r2SCAN + SOC predicts that MoCr2B4 (Immm) has an orbital moments (spins along b, Mo) of -0.002 μB. hybrid DFT (HSE06) predicts that cubic CaSiO$_3$ perovskite (uniaxial [001] strain of -1%) has a computed band gap of 5.95 eV. r2SCAN+U+rVV10 gives MnLiCs$_2$Cl$_6$ (C2/m) a distance to the next valence band of its spin of 0.65 eV and a distance to the valence top of the other spin of 0.66 eV. DFT (r2SCAN) predicts that FeY$_3$ (Pnma) has a Neel temperature of 299 K, a mean field temperature of 408 K, a Curie Weiss temperature of -335 K, a magnon bandwidth of 98 meV, a fastest magnon speed of 44 km/s and a slowest magnon speed of 30 km/s. r2SCAN+U gives Mn$_3$As$_2$O$_8$ (P2$_1$/c) a mean Bader basin volume (Mn) of 11.6 Å³, a mean Bader basin volume (As) of 7.6 Å³ and a mean Bader basin volume (O) of 15.2 Å³. hybrid DFT (HSE06) gives C$_{10}$H$_{11}$ClO$_4$S (P2$_1$) a computed band gap of 5.04 eV. r2SCAN+rVV10 gives C$_{14}$H$_8$Br$_2$N$_2$O$_2$Re (P-1) an electrons per atom (filled shells, C 2p) of 2.5, a band centre from the valence band top (filled shells, C 2p) of -5.90 eV, an electrons per atom (filled shells, O 2p) of 4.4, a band centre from the valence band top (filled shells, O 2p) of -6.56 eV, an electrons per atom (filled shells, Br 4p) of 5.4 and a band centre from the valence band top (filled shells, Br 4p) of -2.48 eV. DFT (r2SCAN) predicts that La2Pt3Al4Si2 (Cmmm) has a shear modulus of 49.2 GPa, a Young's modulus of 130 GPa, a Poisson ratio of 0.32, a density of 7.96 g/cm³, a hydrostatic bulk modulus of 119 GPa and a universal anisotropy index of 0.09. DFT (PBEsol) predicts that LiSeAsS (Pm) has an elastic Debye temperature of 289.7 K. DFT (r2SCAN) gives MoVNaO$_6$ (Cm) an electron mass (along b) of 2.3 m_e and an electron mass (at 10° from the normal to the bc plane) of 17 m_e. MS1 gives WTi$_6$O$_{12}$ (R-3) a net moment of 0.32 μB per atom. r2SCAN+rVV10 gives the Y$_6$WO$_{12}$(10-11)/hexagonal BN(0001) interface a work of separation of 0.83 J/m², a shortest distance across of 1.49 Å and an interface dipole of -1.41 eV. DFT (r2SCAN) gives Ta$_2$SnMg$_2$O$_8$ (C2/c) (remark: has imaginary modes) a most imaginary phonon frequency of -61 cm-1, a highest phonon frequency of 827 cm-1 and a highest longitudinal phonon frequency at gamma of 827 cm-1. r2SCAN+rVV10 predicts that AlBa$_2$SiP (P2$_1$/m) has an elastic constant (C11) of 44.8 GPa, an elastic constant (C12) of 15.3 GPa, an elastic constant (C13) of 24.2 GPa, an elastic constant (C22) of 90.3 GPa, an elastic constant (C23) of 18.5 GPa and an elastic constant (C33) of 54.7 GPa. DFT (r2SCAN) gives Sc4PtGa3 (P4/mmm) a states at the Fermi level per eV per atom of its element (Sc 3d) of 0.45, a states at the Fermi level per eV per atom of its element (Pt 5d) of 0.21, a states at the Fermi level per eV per atom of its element (Ga 4s) of 0.041 and a states at the Fermi level per eV per atom of its element (Ga 4p) of 0.16. DFT (r2SCAN) gives the (0001) surface of ScInO3 (R-3) (ending in In over 3 O) a surface energy of 1.37 J/m².